Simulation summary

La4Ti2W7O27 in P321, wavelength: 633, thickness: 10; r2SCAN meta-GGA; smallest principal value of ħω_p 1.37 eV; intermediate principal plasma energy normalized to the largest 1; spectral width of the transparent region above the lowest plasmon frequency 1.73 eV; reflectance at 633 nm 67 %; −ε′/ε″ (633 nm) 2.27; CIE 1976 lightness (L*) 56
Fe3Co2 in P4/mmm; r2SCAN meta-GGA; ρλ along the worst axis 13.4 ×10⁻¹⁶ Ω m²; spin polarization of the current 89 %
FeCo2Pd6 in C2/m; r2SCAN + spin-orbit coupling; μ_orb of Co (spins ∥ b) 0.067 Bohr magnetons
tetragonal NiPd6In intermetallic in #123; r2SCAN meta-GGA; first-neighbor distance r(Ni–Pd) 2.70 Å; shortest Pd–Pd bond length 2.70 Å; first-neighbor distance r(Pd–In) 2.78 Å
monoclinic VSbTe4 in #12; r2SCAN + spin-orbit coupling; V orbital moment for magnetization along [0.52 0 1] -0.026 Bohr magnetons; μ_orb of V (spins ∥ b) -0.035 Bohr magnetons
ScZr9In2 in P4/mmm, Pb substituting for In, 1 in 4; r2SCAN meta-GGA; lattice parameter along the a axis 4.495 Å; lattice parameter c 13.56 Å; average distance from the dopant site to its 12 nearest neighbors 3.187 Å; lattice volume change on a per-atom basis 0.396 %
orthorhombic ZrTi2Rh2In3 intermetallic in #38; r2SCAN meta-GGA; first-neighbor distance r(Ti–Rh) 2.67 Å; first-neighbor distance r(Zr–Rh) 2.75 Å; first-neighbor distance r(Rh–In) 2.79 Å
PdV2Se6 in C2/m; r2SCAN+rVV10; electric field gradient Vzz at V 2.49 ×10²¹ V/m²; electric field gradient asymmetry η at the vanadium nucleus 0.09; size of the V NMR quadrupolar coupling CQ 3.13 MHz; max. NQR freq. (V) 0.669 MHz
tetragonal Be2TeS in #122, lithium substituting for beryllium (Li_Be), at the chemical potential limit most favorable to the defect; r2SCAN with HSE06 band edges (remark: further charges may be stable); formation energy in the 0 charge state with the Fermi level at the valence band maximum 1.20 eV; formation energy in the -1 charge state with the Fermi level at the valence band maximum 1.95 eV
Ti3NbAl2C2 in P3m1; r2SCAN meta-GGA; DOS(EF) 0.33 per eV per atom
orthorhombic Mg9Ni4In11 intermetallic in #65; r2SCAN meta-GGA; ρλ along the worst axis 21.0 ×10⁻¹⁶ Ω m²
orthorhombic C15H13Cl4N3Zn in #44; r2SCAN+rVV10; energy above the ground-state hull 201 meV per atom; cohesive energy Ec 4.88 eV/atom; mass density 1.69 g/cm^3